{"formula": "CuNbF6", "sg": "Fm-3m", "case": "holes", "xc": "r²SCAN+SOC", "remark": "The undoped crystal's own electrons and holes change the coefficient by 10 μV/K or more up to 10¹⁹ per cm³ at 600 K and up to 10²⁰ at 900 K, and the second set's often at heavier doping and lower temperature too. Those values hang on the gap, and on giving electrons and holes the same relaxation time. r2SCAN usually makes a gap too narrow. HSE06 gives these bands a gap of 1.89 eV", "highest power factor over relaxation time (300 K) [×10¹⁰ W/(m K² s)]": 34, "highest power factor over relaxation time (600 K) [×10¹⁰ W/(m K² s)]": 31, "highest power factor over relaxation time (900 K) [×10¹⁰ W/(m K² s)]": 25}
{"formula": "MnPd2Au2", "sg": "C2/m", "xc": "r2SCAN", "nearest neighbours (Mn–Pd) [Å]": 2.77, "nearest neighbours (Pd–Au) [Å]": 2.79, "nearest neighbours (Au–Au) [Å]": 2.81}